Calculated properties

r2SCAN+rVV10 run on B2 KCl in Pm-3m, #221 finished: E_form = -2.26 eV per atom [experiment: KCl (Fm-3m): formation enthalpy = -436.5 kJ/mol (298 K)]
r2SCAN run on InGaAlP3 in P63mc, #186 finished: lowest q = 0 optical phonon frequency ν_opt (minus sign if imaginary) = 40.31 cm^-1, average ε_∞ = 8.650, long-wavelength index of refraction (isotropic average) = 2.941
HSE06 run on Zn2GaF8 in P-1, #2 finished: largest magnitude of the magnetisation integrated over one F-centred atomic sphere = 0.16 μ_B, largest magnitude of the magnetisation integrated over one Zn-centred atomic sphere = 0.15 μ_B
r2SCAN+D3(BJ) run on Cs2KNaOI2 in Immm, #71 finished: average ε_∞ = 3.030, long-wavelength index of refraction (isotropic average) = 1.741
HSE06 run on HfZrO4 in Pc, Ga on Hf's site next to Sc on Hf's site, an ordered alloy finished: total magnetic moment in charge state -2 = 0 μ_B
r2SCAN shifted to the HSE06 gap + SOC run on CaBiO2I in Cmcm, #63 finished: lowest photon energy with direct absorption coefficient α_dir ≥ 1 μm⁻¹ = 3.77 eV, computed absorption edge offset above E_g = 0.33 eV, lowest photon energy with direct absorption coefficient α_dir ≥ 10 μm⁻¹ = 4.22 eV, linear absorption coefficient (direct transitions, 589 nm) = 0.00 per μm, maximum theoretical PV efficiency for a 0.5-micrometer-thick absorber (direct absorption only) = 0.4 %
r2SCAN run on TiTaCo2Al4 in Pmm2, #25, +0.75% equibiaxial strain in (010) finished: electronic density of states near the Fermi level (within about 0.2 eV) = 0.366 states/eV per atom, E(ε) − E(0) = 1.342 meV/atom, average in-plane normal stress (+ tensile, − compressive) = 2.107 GPa
r2SCAN+rVV10 run on NiTe2(0001) (P-3m1)/C(111) (Fd-3m) finished: shortest film–substrate distance = 2.26 Å
mBEEF run on GdSnN in P4/nmm, #129, at 0.5 GPa finished: computed band gap E_g = 0.00 eV
r2SCAN run on La2Rh3In in R-3m, #166 finished: imaginary part of the interband dielectric function at 0.5 eV = 42, imaginary part of the interband dielectric function at 0.75 eV = 34, imaginary part of the interband dielectric function at 1 eV = 35, imaginary part of the interband dielectric function at 1.25 eV = 37, imaginary part of the interband dielectric function at 1.5 eV = 29, imaginary part of the interband dielectric function at 2 eV = 22
PBEsol run on CaZrN2 in R-3m finished: K_0 = 175 GPa
r2SCAN+D3(BJ) run on HfMo2O8 in P-3m1, #164, -2.4% equibiaxial strain in (0001) (remark: without LO-TO splitting) finished: top zone-centre optical mode = 1052 cm^-1